Computed values

| Crystal | Space group | Functional | Result |
|---|---|---|---|
| YLuTi2N2O4 | C2 | TM | cell volume V 229.0 Å³; number of atoms in the cell 20 |
| La2ZnO2 | I4/mmm | r²SCAN | unit cell volume 219.8 Å³; number of formula units Z 2 |